DFT results

1. Li₆CuZn (P6̄m2, #187): DFT-r2SCAN (remark: doubtful: the cell may not be fully relaxed) cell volume 125.5 Å³, number of atoms in the cell 8
2. LiAgSn (P63/mmc): DFT-PBE volume of the conventional unit cell 121.1 Å³, number of atoms in the cell 6